Simulation summary

r2SCAN+rVV10 gives V2Te3Se in Pm a computed band gap including spin-orbit coupling of 0.00 eV.
DFT (r2SCAN) gives Chevrel phase YbMo6Se8 a computed band gap including spin-orbit coupling of 0.00 eV. Experimentally, YbMo6Se8 (R-3) has a band gap of 0 eV (hR15, a metal, no gap).